trigonal Sc₃Ru₂Rh intermetallic in P3̄m1; WC; D(E) averaged from about 0.4 eV below to about 0.4 eV above E_F: 0.616 states/eV per atom
RbKCuF4 in Cmcm; r²SCAN; formation energy: -2.53 eV per atom
trigonal Mg₃Nb₆O₁₁ (magnesium niobium oxide) in P3̄m1; r²SCAN; magnetization M: 0.00 μB/atom
tetragonal Mo₅Si₃ (100)/tetragonal ZrH₂ (112), lattice match 3; r²SCAN+rVV10; ideal work of separation: 3.01 J/m2; shortest nearest-neighbor distance across the interface: 1.95 angstrom; junction contact potential: 1.16 eV
hafnium zirconate (HfZrO₄) in Pc, Ga_Hf-Y_Hf associate, long-range-ordered alloy; PBE0; transition level ε(-/2-) measured from the VBM: 1.47 eV
tetragonal Sc₃Cu₂Al intermetallic in P4/mmm; r²SCAN; ρλ figure of merit for c-axis transport: 18.10 10⁻¹⁶ Ω m²
orthorhombic Ag₁₄InAl intermetallic in Amm2; r²SCAN; formation energy: -0.01 eV per atom
triclinic Li₃Mn₂Cr₂O₈ (lithium manganese chromium oxide) in P1̄; r²SCAN+U; energy above the convex hull: 32 meV per atom; ρ_calc: 4.29 g/cc
NiCu6 in C2/m, +1.5% uniaxial strain along [010]; HSE; mean atomic volume: 11.7 Å3/atom
Ta6CN in P-31c; r²SCAN; average QTAIM charge of Ta: 0.67 e; average QTAIM charge of C: -2.12 e; average QTAIM charge of N: -1.89 e
tetragonal TaMo₂B₂ (tantalum molybdenum boride) in P4/mbm; r²SCAN; density of states at the Fermi energy: 0.48 per eV per atom
β-anhydrous magnesium chloride in P3̄m1; r²SCAN+rVV10; 3p orbital population per Cl atom (occupied states): 5.7; band center ε_3p − E_VBM of occupied Cl states: -1.53 eV
monoclinic Ba₃In₂As₄ (barium indium arsenide) in C2/c, 600 K; r²SCAN+rVV10; intragranular κ_lat along the a axis (grain size 100 nm): 0.53 W/m·K; lattice thermal conductivity along the b axis within a single 100 nm grain: 0.57 W/m·K; grain-interior phonon thermal conductivity parallel to c at 100 nm grain size: 0.45 W/m·K
tetragonal AgMg₂GaS₄ (silver magnesium gallium sulfide) in I4̄2m, point defect Si_Ga, optimal growth conditions for forming the defect; r²SCAN with HSE06 band edges; defect formation energy ΔH_D,q (q = +1, E_F = E_V): -0.98 eV; defect formation energy ΔH_D,q (q = -1, E_F = E_V): 5.17 eV
tetragonal GdIr₂Si₂ (gadolinium iridium silicide) in P4/nmm; r²SCAN; largest atomic magnetic moment: 7.09 Bohr magnetons; net magnetization: 0.00 T; abs((N_↑ − N_↓)/(N_↑ + N_↓)) at E_F: 0.00 %; energy gain of the FM state over the most stable alternative spin configuration: -7 meV per magnetic atom
BiAs7S12 in Pm; rVV10; mean atomic volume: 23.2 Å3/atom